{"compound": "Mg2PtSn", "space_group": "Cmc21", "method": "MACE-MPA-0 (machine-learned potential)", "cell volume V (Z = 4) [Å³]": 326.5}
{"compound": "Sr3IrO6", "space_group": "P1", "method": "r²SCAN", "cell volume V (60 atoms) [Å³]": 852.0}
{"compound": "TbCd3", "space_group": "P63/mmc", "method": "r²SCAN", "cell volume V [Å³]": 185.4, "number of formula units Z": 2}
{"compound": "Sc2BiTe", "space_group": "C2/m", "method": "HSE", "cell volume V [Å³]": 208.0, "number of formula units Z": 2}